monoclinic PbF4 [C2/c, No. 15] was studied in r2SCAN+D3(BJ), where its mean distance from the Pb site to its 4 nearest neighbours equals 2.171 Å.